Simulation summary

Within revPBE, Zn2SSe (space group P-4m2) is found to have a cell volume of 92.59 Å³ and a number of formula units Z of 1.